DFT results

Calculations on Co2P in P-6 with DFT-r2SCAN yield a total moment μ_tot of 0.00 μB per formula unit. Calculations on VBeKTe3 in P21/m with r2SCAN+rVV10 yield a net magnetic moment of 2.00 μB/formula unit. With r2SCAN+rVV10, we obtain for InLaSe3 in P21/m a total magnetic moment per formula unit of 0.00 μB. With optB88-vdW, we obtain for Ga2Co2Se5 in P-3m1 (remark: another spin order may be lower) a magnetic moment of 2.07 μB/formula unit. With DFT-r2SCAN, we obtain for pyrochlore iridate Ir2Y2O7 a M_tot per f.u. of 2.00 μB. With vdW-DF3-opt2, we obtain for Bi2Se3 in P63mc a total spin moment of 0.00 μB per formula unit. Calculations on CrCs2O3 in Cmcm with DFT-r2SCAN yield a M_tot per f.u. of 0.00 μB. Calculations on HfMgB3 in R-3m with DFT-r2SCAN yield a total magnetic moment of 0.00 μB per formula unit. With DFT-r2SCAN, we obtain for Tl2LiTiCl6 in P-3m1 (remark: another spin order may be lower) a net magnetic moment of 1.0 μB/formula unit. Calculations on Ni3(AsO4)2 in Cmce with r2SCAN+U+rVV10 (remark: the magnetic order is undecided) yield a total magnetic moment per formula unit of 2.00 μB. Calculations on Pd4Au3Zn in P4/mmm with DFT-r2SCAN yield a total magnetic moment of 0.00 μB/formula unit. With DFT-r2SCAN, we obtain for La3FePbO8 in Cmcm (remark: another spin order may be lower) a magnetic moment of 5.00 μB/formula unit.